Computed values

r2SCAN+rVV10 run on SrHfTe3 (space group C2/m) finished: conduction-band density-of-states effective mass = 0.67 m_0, 300 K effective density of conduction-band states N_C = 1.4e+19 per cm³, energy of the next conduction band above the lowest one = 0.31 eV, effective mass (holes) = 0.43 m_0, m_dh* = 0.60 m_0, effective DOS N_v (T = 300 K) = 1.2e+19 per cm³
PET-MAD-S 1.6 (machine-learned potential) run on LaGeS (space group P4/nmm) finished: formation energy per atom = -1.61 eV atom⁻¹
r2SCAN+U run on NiMnSc2O6 (space group P21/c), at 600 K finished: a-axis phonon thermal conductivity κ_ph = 2.9 W/m·K, lattice thermal conductivity along [010] = 3.2 W/m·K, LTC along the c-axis = 2.8 W/m·K
anisotropic Eliashberg theory in r2SCAN run on BaRhCu2 (space group R3m) finished: anisotropic Eliashberg T_c (r2SCAN) = 0.0 K
DFT (r2SCAN) run on V3W5 (space group Im-3m) finished: elastic stiffness C11 = 452 GPa, elastic stiffness C12 = 190 GPa, elastic stiffness C44 = 83.6 GPa
r2SCAN+U run on murdochite-type Ni6MnO8 finished: Pugh ratio (K/G) = 1.93, longitudinal elastic wave velocity (v_l) = 7.13 km s⁻¹, v_t = 3.95 km s⁻¹, average sound velocity = 4.40 km s⁻¹, T_D = 615 K, minimum lattice contribution to the thermal conductivity = 1.8 W/m·K
r2SCAN with spin–orbit coupling run on TlBr2 (space group Pnna) finished: intrinsic carrier density at 900 K = 5.4e+15 per cm³
hybrid DFT (HSE06) run on 2H-YCuO2 (space group P63/mmc), Mn substituting for Cu, 1 in 8 finished: unit-cell parameter a = 3.530 angstrom, unit cell dimension c = 11.42 angstrom, average nearest-neighbor distance at the 2-coordinate dopant site = 1.854 angstrom, relative change in mean atomic volume = 0.472 %
HSEsol run on B1 DyAs (remark: 4f levels left out) finished: calculated band gap = 0.00 eV
DFT (r2SCAN) run on TaNbFe2B2 (space group Amm2) finished: net spin moment = 0.72 μB/atom
r2SCAN+rVV10 run on C5H14N2O7Se2V (space group P21) finished: local magnetic moment on V = 0.67 μ_B
r2SCAN+rVV10 run on Mn2CN2O2 (space group C2/m) finished: net spin moment = 0.00 μB/atom
DFT (r2SCAN) run on BaMnPtO6 (space group P312) finished: formation energy per atom = -1.60 eV atom⁻¹
WC run on ordered Cs0.5Rb0.5AuO2 (space group Amm2), at p = 2 GPa finished: calculated min. direct gap = 1.970 eV
DFT (r2SCAN) run on YCu3Se3 (space group R-3) finished: E(VB) − E(VB−1) = 0.00 eV
DFT (r2SCAN) run on NiPdBi2 (space group P-3m1) finished: avg. Bader vol. (Ni) = 14.0 Å3, avg. Bader vol. (Pd) = 19.6 Å3, avg. Bader vol. (Bi) = 25.1 Å3
MACE-MPA-0 (machine-learned potential) run on BaPdGe3 (space group I4mm), at p = 0.5 GPa finished: volume per atom = 22.3 Å³/atom
DFT (r2SCAN) run on Ba3Ir4Si16 (space group I4/mmm) finished: ε″ (interband, 0.5 eV) = 92, ε″ (interband, 0.75 eV) = 68, ε″ (interband, 1 eV) = 39, ε″ (interband, 1.25 eV) = 27, ε″ (interband, 1.5 eV) = 19, ε″ (interband, 2 eV) = 14
DD-RSH-CAM run on Al3P2As (space group I-4m2), at p = 1 GPa finished: calculated min. direct gap = 2.680 eV
DFT (r2SCAN) run on Cs2Zr(IO3)6 (space group R-3) finished: electronic contribution to the dielectric constant = 3.65, phonon contribution to the static permittivity = 8.72, refractive index = 1.91, optical birefringence = 0.019, below-bandgap Fresnel reflectance = 0.098, α_el = 53.8 Å³ per formula unit
MS2 run on rock-salt HfC (space group Fm-3m) finished: formation energy per atom = -0.95 eV atom⁻¹; vs lab value: formation enthalpy -225.9 kJ/mol, or -1.171 eV/atom (cubic, 298 K)
r2SCAN+U and HSE06 run on NiGe(BO3)2 (space group R-3) finished: frequency ω of the strongest infrared-active mode = 1252 cm^-1, I_IR of the strongest band = 5158 km/mol, IR intensity summed over all modes = 8375 km/mol, maximum polar LO phonon wavenumber = 1425 cm^-1
r2SCAN+rVV10 run on I41/amd WB(001) on Fm-3m AgBr(100) (remark: this method failed a lab check: work of separation) finished: separation work = 1.21 J/m^2
DFT (r2SCAN) run on Hf3SiC (space group Cmcm) finished: average partial charge on hafnium by Bader partitioning = 1.40 e, average partial charge on silicon by Bader partitioning = -1.93 e, average partial charge on carbon by Bader partitioning = -2.26 e
DFT (r2SCAN) run on Sc6Ni5Ga (space group Cmmm) (remark: metallic, and in good metals electrons carry most of the heat) finished: Pugh ratio (K/G) = 2.51, longitudinal elastic wave velocity (v_l) = 5.59 km s⁻¹, v_t = 2.86 km s⁻¹, average sound velocity = 3.20 km s⁻¹, T_D = 377 K, minimum lattice contribution to the thermal conductivity = 0.99 W/m·K
DFT (r2SCAN) run on Cs2U4Nb4O23 (space group Cm) finished: number of electrons in occupied 4d states per Nb atom = 2.5, band center ε_4d − E_VBM of occupied Nb states = -3.88 eV, number of electrons in occupied 2p states per O atom = 4.6, band center ε_2p − E_VBM of occupied O states = -2.42 eV
r2SCAN+U run on MgNiSi2O6 (space group Pbca) finished: principal EFG component V_zz at the Mg site = 0.47 ×10²¹ V/m², (V_xx − V_yy)/V_zz at the Mg site = 0.82, magnitude of C_Q(Mg) = 2.25 MHz, position of the highest-frequency peak in the magnesium NQR spectrum = 0.614 MHz, principal EFG component V_zz at the Ni site = -9.03 ×10²¹ V/m², (V_xx − V_yy)/V_zz at the Ni site = 0.26
r2SCAN+rVV10 run on GeI3Br (space group Pmn21) finished: E_above_hull = 19 meV per atom, crystal binding energy relative to isolated atoms = 2.35 eV atom⁻¹, volumetric mass density = 4.28 g/cm^3, formation energy with SOC = -0.368 eV atom⁻¹
DFT (r2SCAN) run on NaLiIrF6 (space group P-31c) finished: effective DOS N_v (T = 300 K) = 1.9e+21 per cm³, splitting between the top valence band and the next same-spin band = 0.00 eV, energy separation between the spin-up and spin-down valence-band maxima = 0.28 eV
DFT (r2SCAN) run on LaCuAl4Ge2 (space group R-3m) finished: bulk modulus B_0 = 86 GPa
r2SCAN+rVV10 with HSE06 band edges run on Fm-3m MgO(100) on Fd-3m C(111) finished: valence band offset E_v(film) − E_v(substrate) = -2.13 eV, conduction band offset E_c(film) − E_c(substrate) = -0.737 eV
r2SCAN+rVV10 run on C8H12N2O6 (space group P21/c) finished: average partial charge on carbon by Bader partitioning = 0.73 e, average partial charge on hydrogen by Bader partitioning = 0.35 e, average partial charge on oxygen by Bader partitioning = -1.25 e, average partial charge on nitrogen by Bader partitioning = -1.29 e